First-principles data

r2SCAN+rVV10 run on Rb2U3Se8 (#12) finished: nearest-neighbour U–Se distance = 2.72 Å, nearest-neighbour Rb–Se distance = 3.37 Å
r2SCAN run on MgHf4SnC2 (#187) finished: hyperbolic window width = 0.02 eV, mean imaginary part of the interband dielectric function from 800 to 2500 nm = 31
r2SCAN run on BeSiAsP (#24), T/K = 600 finished: phonon thermal conductivity (κph) = 41 W/m-K, lattice contribution to thermal conductivity in the isotopically pure limit = 42 W/m-K, phonon thermal conductivity for a grain size of 100 nm = 15 W/m-K, thermal diffusivity of the lattice = 19 mm²/s, volumetric specific heat at constant volume = 2.18 MJ/(m³ K), heat-capacity-weighted anharmonic phonon linewidth as a percentage of frequency = 0.76
PBEsol run on GaAl2As3 (#156), (11-20) plane strained biaxially by +1.6% finished: softest optical mode frequency at q = 0 (negative if unstable) = 58.98 cm^-1, Tr(κL)/3 at 300 K = 33.66 W/m-K, phonon thermal conductivity perpendicular to the c-axis at 300 K = 37.41 W/m-K, κph ∥ c at 300 K = 26.15 W/m-K, average κL at 300 K (isotopically pure) = 33.95 W/m-K